TlNiIrCl6 (space group P312, no. 149); r2SCAN+U+rVV10; E(VB) − E(VB−1) in the spin channel of the valence-band maximum: 0.00 eV
ZrNiCuSi2 (space group I-4m2, no. 119); HSE; wavenumber of the lowest-lying optical phonon at the Brillouin zone centre (negative if imaginary): 164.8 cm^-1